DFT results

With r2SCAN+rVV10, we obtain for MnAl<sub>2</sub>Te<sub>4</sub> (space group No. 164) a total magnetic moment of 0.00 μB per formula unit.
Calculations on PdGe2Si21O48 (space group C2) with r²SCAN (remark: the magnetic order is undecided) yield a total magnetic moment of 2.00 μB per formula unit.
Calculations on NpNi<sub>2</sub>Sn<sub>2</sub> (space group No. 139) with HSE yield a total magnetic moment of 0.00 μB per formula unit.
Calculations on TiWB2 (space group Amm2) with r²SCAN yield a total magnetic moment of 0.00 μB per formula unit.
With r²SCAN, we obtain for Co<sub>5</sub>Ni<sub>7</sub>B<sub>4</sub> (space group No. 1) (remark: another spin order may be lower) a total magnetic moment of 9.65 μB per formula unit.
Calculations on TlNiO3 (space group P21/c) with r2SCAN+U yield a total magnetic moment of 1.0 μB per formula unit.
With GGA-PBEsol, we obtain for Rh<sub>4</sub>Pd<sub>2</sub>Pt (space group No. 166) a total magnetic moment of 0.00 μB per formula unit.
Calculations on Li<sub>3</sub>Co<sub>2</sub>CuO<sub>6</sub> (space group No. 12) with GGA-PBEsol (remark: another spin order may be lower) yield a total magnetic moment of 1.84 μB per formula unit.